{"formula": "Ag₂BeGeSe₄", "sg": "I-4, #82", "xc": "r²SCAN", "high-frequency dielectric constant ε_∞ (r2SCAN)": 8.04}
{"formula": "ordered Hf₀.₅Ti₀.₅IrAs", "sg": "Pm, #6", "xc": "r²SCAN", "number of electrons in occupied 5d states per Hf atom": 3.0, "Hf 5d-band center vs. VBM (occupied states) [eV]": -2.76, "number of electrons in occupied 3d states per Ti atom": 2.8, "Ti 3d-band center vs. VBM (occupied states) [eV]": -1.92, "number of electrons in occupied 5d states per Ir atom": 8.0, "Ir 5d-band center vs. VBM (occupied states) [eV]": -3.09}
{"formula": "K₂H₇P₃O₉", "sg": "P-1, #2", "xc": "r²SCAN", "elastic constant C44 [GPa]": 9.8, "elastic constant C55 [GPa]": 11.4, "elastic constant C66 [GPa]": 6.6, "elastic constant C14 [GPa]": -0.6, "elastic constant C15 [GPa]": -2.2, "elastic constant C16 [GPa]": 1.8}
{"formula": "AgIn₄AlTe₈", "sg": "P-42m, #111", "case": "at 300 kelvin", "xc": "r²SCAN+rVV10", "a-axis phonon thermal conductivity κ_ph [W/m-K]": 2.1, "lattice thermal conductivity along [010] [W/m-K]": 2.1, "κ_lat (c axis) [W/m-K]": 1.1}
{"formula": "Ca₃Ni₆PdB₂", "sg": "R-3m, #166", "xc": "r²SCAN", "remark": "metallic, and in good metals electrons carry most of the heat", "electronic thermal conductivity LσT at 300 K (Wiedemann–Franz) [W/m-K]": 39, "Pugh ratio (K/G)": 2.02, "longitudinal wave velocity [km/s]": 5.58, "transverse elastic wave velocity v_t [km/s]": 3.04, "average speed of sound [km/s]": 3.40, "Debye temperature [K]": 423, "κ_ph,min [W/m-K]": 1.1}
{"formula": "Th₃PN₆", "sg": "Cmc2₁, #36", "xc": "r²SCAN", "volume per atom [Å³/atom]": 15.1}
{"formula": "NaIn₂NpBr₆", "sg": "R3, #146", "xc": "r²SCAN+U", "EFG tensor eigenvalue V_zz for Na [×10²¹ V/m²]": 0.168, "(V_xx − V_yy)/V_zz at the Na site": 0.00, "magnitude of e²qQ/h at the Na site [MHz]": 0.422, "highest Na NQR frequency [MHz]": 0.211}
{"formula": "YIn₃/H-terminated diamond(111) metal-semiconductor junction", "xc": "r²SCAN", "areal energy density of the interface [J m-2]": -0.28}
{"formula": "BeGaNS", "sg": "R3m, #160", "xc": "HSE06 with spin-orbit coupling where it matters, at 300 K", "electron density-of-states effective mass (HSE06) [m0]": 0.40}
{"formula": "Cs₃NaAg₂F₉", "sg": "P-3m1, #164", "xc": "r²SCAN", "effective mass of holes in the a–b plane [m0]": 4.1, "hole effective mass along the c axis [m0]": 32}
{"formula": "α-tungsten(VI) oxide", "sg": "P4/nmm, #129", "xc": "DFT-LDA", "remark": "doubtful: it includes the strain energy of another functional's geometry", "formation energy from the elements [eV/atom]": -2.48, "measured": "WO3 (P21/c): formation enthalpy = -201.45 kcal/mol, or -2.1839 eV/atom (298 K, yellow form)"}
{"formula": "Ba₂HgS₃", "sg": "Pnma, #62", "xc": "r²SCAN+rVV10", "elastic constant C11 [GPa]": 72.2, "elastic constant C12 [GPa]": 34.5, "elastic constant C13 [GPa]": 32.5, "elastic constant C22 [GPa]": 86.5, "elastic constant C23 [GPa]": 26.3, "elastic constant C33 [GPa]": 77.8}
{"formula": "hydrohalite (NaCl·2H₂O)", "case": "positive charge carriers (holes)", "xc": "r²SCAN + spin-orbit coupling", "remark": "The holes are so heavy that they may hop rather than move in bands, which the calculation assumes", "Seebeck coefficient at 900 K and a carrier concentration of 1e+18 cm⁻³ [μV K⁻¹]": 886, "Seebeck coefficient at 900 K and a carrier concentration of 1e+19 cm⁻³ [μV K⁻¹]": 687, "Seebeck coefficient at 900 K and a carrier concentration of 1e+20 cm⁻³ [μV K⁻¹]": 489, "Seebeck coefficient at 900 K and a carrier concentration of 1e+21 cm⁻³ [μV K⁻¹]": 291}
{"formula": "CuAg2Zn8", "sg": "C2/m", "xc": "r²SCAN", "perceptual lightness L*": 90, "colour parameter a*": 0.00, "color parameter b*": 1, "colour coordinate C* (CIELAB)": 1}
{"formula": "Ca₂Fe₂Ni₁₅", "sg": "R-3m, #166", "xc": "r²SCAN", "EFG tensor eigenvalue V_zz for Ca [×10²¹ V/m²]": 1.69, "(V_xx − V_yy)/V_zz at the Ca site": 0.00, "magnitude of e²qQ/h at the Ca site [MHz]": 1.67, "highest Ca NQR frequency [MHz]": 0.358, "EFG tensor eigenvalue V_zz for Fe [×10²¹ V/m²]": -0.97, "(V_xx − V_yy)/V_zz at the Fe site": 0.00}
{"formula": "TiTaW4", "sg": "F-43m", "xc": "r²SCAN", "average DOS within approximately ±0.2 eV of the Fermi level [states/eV per atom]": 0.473}
{"formula": "Zr₅Ge₂Bi₂", "sg": "Cmce, #64", "xc": "r²SCAN", "shear elastic modulus [GPa]": 35.5, "elastic modulus [GPa]": 95.6, "Poisson's coefficient ν": 0.35, "mass density [g cm⁻³]": 8.49, "B [GPa]": 105, "universal anisotropy factor A_U": 3.8}
{"formula": "Cu₂MgBr₄", "sg": "I-42m, #121", "xc": "r²SCAN+rVV10 shifted to the HSE06 gap", "RI (long-wavelength limit)": 1.92, "high-frequency dielectric constant ε_∞": 3.68, "n at 589 nm": 1.97, "birefringence in the long-wavelength limit": 0.020, "birefringence at 589 nm": 0.026, "ν_d": 24}
{"formula": "YHIBr", "sg": "R3m, #160", "xc": "r²SCAN+rVV10", "EFG tensor eigenvalue V_zz for I [×10²¹ V/m²]": 11.4, "(V_xx − V_yy)/V_zz at the I site": 0.00, "magnitude of e²qQ/h at the I site [MHz]": 189, "highest I NQR frequency [MHz]": 56.7, "EFG tensor eigenvalue V_zz for Br [×10²¹ V/m²]": 3.28, "(V_xx − V_yy)/V_zz at the Br site": 0.00}
{"formula": "Ce2BeSiC", "sg": "P21/m", "xc": "r²SCAN", "EFG tensor eigenvalue V_zz for Be [×10²¹ V/m²]": -0.63, "(V_xx − V_yy)/V_zz at the Be site": 0.90, "magnitude of e²qQ/h at the Be site [MHz]": 0.810, "highest Be NQR frequency [MHz]": 0.456, "EFG tensor eigenvalue V_zz for Si [×10²¹ V/m²]": -0.56, "(V_xx − V_yy)/V_zz at the Si site": 0.78}
{"formula": "BaGe₂Te₄", "sg": "I4/m, #87", "xc": "r²SCAN+rVV10", "density of states at the Fermi energy including spin-orbit interaction [per eV per atom]": 0.25}
{"formula": "ordered CsRbTe₀.₅Se₀.₅", "sg": "P4mm, #99", "xc": "r²SCAN+rVV10", "effective mass of holes in the a–b plane [m0]": 4.2, "hole effective mass along the c axis [m0]": 4.4}
{"formula": "sellaite (magnesium fluoride)", "case": "biaxially strained by +3% in the (110) plane, cell otherwise fixed", "xc": "GGA-PBEsol", "softest optical mode frequency at q = 0 (negative if unstable) [1/cm]": 104.0, "average high-frequency dielectric constant": 2.031, "mean long-wavelength refractive index": 1.425, "measured": "unstrained MgF2 (P42/mnm): refractive index = 1.378 (at 1000 nm, Kodak Irtran 1); unstrained MgF2 (rutile, P42/mnm): electronic permittivity = 1.91"}
{"formula": "Ba₅Rh₂Zn₅", "sg": "C2/m, #12", "xc": "r²SCAN", "reflectance dip wavelength [nm]": 480, "dip reflectance [%]": 50}